{"formula": "rhombohedral Ti2Fe3As2", "sg": "#160", "xc": "r²SCAN", "low-frequency dielectric constant": 56}
{"formula": "zinc-blende BeTe(110)/rhombohedral RbSmS2(0001) heterojunction", "xc": "r2SCAN+rVV10 with HSE06 band edges", "remark": "4f levels left out", "barrier height for holes going from BeTe to RbSmS2 [eV]": -1.77, "barrier height for electrons going from RbSmS2 to BeTe [eV]": -2.47}
{"formula": "cubic Fr2ReCl6", "sg": "#225", "xc": "r2SCAN+rVV10", "magnetic ordering temperature in the mean-field approximation [K]": 12, "Curie-Weiss temperature θ_CW [K]": -35, "magnon bandwidth W [meV]": 4.1, "maximum spin-wave velocity [km/s]": 3.2}
{"formula": "trigonal Na2BaMg(PO4)2", "sg": "#147", "case": "hole carriers", "xc": "HSE06 with spin–orbit coupling", "maximum S²σ/τ at room temperature [×10¹⁰ W/(m K² s)]": 24, "maximum S²σ/τ at 600 K [×10¹⁰ W/(m K² s)]": 31, "maximum S²σ/τ at 900 K [×10¹⁰ W/(m K² s)]": 31}
{"formula": "monoclinic Ag2ZnSiO4", "sg": "#7", "case": "-0.5% uniaxial strain along [001]", "xc": "GGA-PBEsol", "ΔE vs. the undeformed cell [meV/atom]": 0.045, "σ_uniaxial (tensile > 0) [GPa]": -0.225}
{"formula": "rhombohedral KIO3", "sg": "#146", "xc": "r²SCAN", "maximum electronic contribution to the Pockels coefficient [pm/V]": 4.50}
{"formula": "CoNi2Sn4", "sg": "R-3m", "xc": "r²SCAN", "mean atoms-in-molecules (AIM) basin volume for Co [Å³]": 14.2, "mean atoms-in-molecules (AIM) basin volume for Ni [Å³]": 14.7, "mean atoms-in-molecules (AIM) basin volume for Sn [Å³]": 21.3}
{"formula": "Fd-3m Ge(110) on P-4m2 Ga2AsP(100) [zincblende (110)]", "xc": "r2SCAN+rVV10 with dielectric-dependent hybrid r2SCAN band edges", "remark": "not checked against measurements", "barrier height for holes going from Ge to Ga2AsP [eV]": 0.85, "barrier height for electrons going from Ga2AsP to Ge [eV]": -0.38}
{"formula": "rhombohedral SnNb2O6", "sg": "#146", "xc": "r²SCAN", "spontaneous polarization P_s [μC/cm2]": 10.9, "upper bound on the polarization switching barrier [meV/atom]": 5.9, "upper bound on the polar well depth [meV/atom]": 5.9, "ideal polarisation reversal field (upper limit) [MV/cm]": 9.6, "energy of the nonpolar reference structure relative to the polar phase [meV/atom]": 5.9}
{"formula": "PdAg3", "sg": "P63/mmc", "case": "Zn substituting for Ag, 1 in 18", "xc": "r²SCAN", "a [Å]": 5.696, "length of lattice vector c [Å]": 4.680, "average of the 12 shortest interatomic distances from the doping site [Å]": 2.828, "volumetric strain based on volume per atom [%]": -0.719}
{"formula": "CaYCuTeSe2", "sg": "Cmcm", "case": "Sm on Ca's site", "xc": "r2SCAN+rVV10 with HSE06 band edges", "remark": "4f levels left out", "(+/0) level relative to the valence band maximum [eV]": 1.42, "(+/0) level's depth below the conduction band minimum [eV]": 0.05}
{"formula": "monoclinic BaCo2Sn2O7", "sg": "#12", "xc": "r2SCAN+U", "formation energy relative to the convex hull [meV/atom]": 49, "theoretical density [g cm⁻³]": 6.73, "formation energy per atom including spin-orbit coupling [eV per atom]": -1.913}
{"formula": "hexagonal Ti3Ru3P2S", "sg": "#174", "case": "spin-orbit: if heavy", "xc": "isotropic Eliashberg theory in r2SCAN", "superconducting T_c within the isotropic approximation to Eliashberg theory [K]": 3.6}
{"formula": "Ga7BN8", "sg": "Cm", "xc": "r²SCAN", "average linear thermal expansivity at room temperature [ppm/°C]": 4.3, "linear thermal expansivity α averaged over the range 300–1000 K [ppm/°C]": 6.0, "fully quasi-harmonic thermal expansion coefficient at room temperature [ppm/°C]": 4.4, "mode-averaged Grüneisen parameter ⟨γ⟩ at room temperature": 1.01, "thermal pressure coefficient at room temperature [MPa/K]": 2.6, "zero-point volume expansion [% of volume]": 0.77}
{"formula": "Li3Cu2Ge2", "sg": "R-3m", "xc": "r²SCAN", "interband imaginary permittivity ε″ at 3 eV": 9.2, "interband imaginary permittivity ε″ at 5 eV": 7.7}
{"formula": "hexagonal GaNbS2", "sg": "#187", "xc": "r²SCAN", "wavelength at the reflectance minimum [nm]": 410, "reflectance at the dip [%]": 37}
{"formula": "Sr2AmMoO6", "sg": "P21/c", "xc": "r2SCAN+U", "enthalpy of formation [eV per atom]": -2.9}
{"formula": "monoclinic Na2Y2HfSe6", "sg": "#12", "xc": "r2SCAN+rVV10", "formation energy relative to the convex hull [meV/atom]": 25, "cohesive energy E_c [eV per atom]": 4.92, "theoretical density [g cm⁻³]": 5.06, "formation energy per atom including spin-orbit coupling [eV per atom]": -1.846}
{"formula": "orthorhombic IrIn2BiO8", "sg": "#65", "xc": "GGA-PBEsol", "enthalpy of formation [eV per atom]": -1.2}
{"formula": "LaYb2N3", "sg": "P63/mmc", "xc": "r²SCAN", "magnetic moment [μB/atom]": 0.0}
{"formula": "orthorhombic RhPt3", "sg": "#65", "xc": "r²SCAN", "J_s [T]": 0.38, "spin polarisation at the Fermi level [%]": -1}
{"formula": "tetragonal InGaP2(100) [zincblende (110)]/cubic PtP2(110) heterojunction, coincidence cell 2", "xc": "r2SCAN+rVV10 with HSE06 band edges", "barrier height for holes going from InGaP2 to PtP2 [eV]": 0.0411, "barrier height for electrons going from PtP2 to InGaP2 [eV]": 0.0643}
{"formula": "β-Bi2O3", "case": "Sn(Bi) defect, in the growth that favours it most", "xc": "r2SCAN with HSE06 band edges", "remark": "further charges may be stable", "formation energy E_f of the defect with charge +1 for a Fermi level at the top of the valence band [eV]": -0.56, "formation energy E_f of the defect with charge -1 for a Fermi level at the top of the valence band [eV]": 3.68}
{"formula": "(2 0 -5)-oriented monoclinic Li8Bi2PdO10 surface", "sg": "#12", "case": "Li8Bi2PdO10-terminated, with Li8Bi2PdO10 beneath, from the bulk band edges", "xc": "HSE", "surface EA [eV]": 3.7}